Compound, Space group, Functional, Result
ordered Mg0.75Zn0.25S, Pmn21, DFT-r2SCAN, volume of the conventional unit cell 350.6 Å³; number of atoms in the cell 16; volume per atom 21.91 Å³
GaB3P2Sb2, Amm2, r2SCAN+SOC, volume of the conventional unit cell (16 atoms) 269.0 Å³
ZrPdCuSn, F-43m, DFT-HSE06, volume of the conventional unit cell (Z = 4) 275.8 Å³
Fe2Ni9Si, P4/mmm, DFT-HSE06, volume of the conventional unit cell (Z = 1) 132.7 Å³
HfZrH4, C2/m, DFT-PBE, volume of the conventional unit cell 107.3 Å³; number of formula units Z 2
TiCo2Al3, P4/mmm, HISS, volume of the conventional unit cell 75.23 Å³; number of formula units Z 1; volume per atom 12.54 Å³
Fe5SbAs3, Imm2, DFT-PBEsol, volume of the conventional unit cell 249.1 Å³; number of formula units Z 2
C8H12I2Se, C2/c, r2SCAN+rVV10, volume of the conventional unit cell (92 atoms) 1052 Å³; volume per atom 11.44 Å³
Li3ScF2Cl4, I4/mmm, DFT-r2SCAN, volume of the conventional unit cell 500.5 Å³; number of atoms in the cell 20
ordered Al0.5Ga0.5P, Cm, DFT-PBEsol, volume of the conventional unit cell 494.2 Å³; number of atoms in the cell 24
Mg9Sb2AsN3, P4/mmm, r2SCAN+rVV10, volume of the conventional unit cell 236.7 Å³; number of atoms in the cell 15
Li2AgSn, F-43m, DFT-r2SCAN, volume of the conventional unit cell 280.3 Å³; number of formula units Z 4
Ti5Mo2Zn2C6, R-3m, DFT-r2SCAN, volume of the conventional unit cell (hexagonal axes) 505.4 Å³; number of formula units Z 3
BaLi2Si, P63/mmc, DFT-PBEsol, volume of the conventional unit cell (Z = 2) 188.5 Å³
LiPb3BiO5, Cm, DFT-HSE06, volume of the conventional unit cell 433.6 Å³; number of formula units Z 2
MnPdF4, R-3, r2SCAN+U, volume of the conventional unit cell (hexagonal axes) 886.3 Å³; number of formula units Z 12; volume per atom 12.31 Å³